Calculated properties

Zn3TeSe2 [Cc], temperature: 900, bands: hse06, carriers: holes, doping: 19 by AMSET without the carriers' screening of phonons (r2SCAN's bands fitted to HSE06's, without spin-orbit coupling) → share of polar phonons in the pure crystal's scattering of holes at 900 K 90 %, rate at which polar phonons scatter holes in the pure crystal at 900 K 234.5 per ps, Seebeck coefficient with 10¹⁹ holes per cm³ at 900 K by AMSET 522 μV/K
MoTe2 [R3m] by AMSET without the carriers' screening of phonons (r2SCAN's bands fitted to HSE06's, with spin-orbit coupling) → share of polar phonons in the pure crystal's scattering of holes at 900 K 35 %, ratio of the best axis's peak power factor with holes at 900 K by AMSET to the worst axis's at that doping 10.3, peak power factor with holes at 900 K by AMSET along the best axis 128.6 μW/(cm K²), conductivity with 10¹⁹ holes per cm³ at 900 K by AMSET 25 S/cm, mobility with 10¹⁹ holes per cm³ at 900 K by AMSET 15 cm²/(V s)